Simulation summary

Crystal  Space group  Functional  Cell volume V (6 atoms) [Å³]  Volume per atom [Å³]
intermetallic MnAl5  No. 189  PBEsol  84.72  14.12